Hf₂PdPt [Amm2, #38] was studied in DFT (r2SCAN), where its conventional cell volume (Z = 2) equals 148.6 Å³. Within r2SCAN+rVV10, Sc2NiAl4Si2 [I4/mmm] is found to have a unit cell volume of 294.3 Å³ and a number of formula units Z of 2.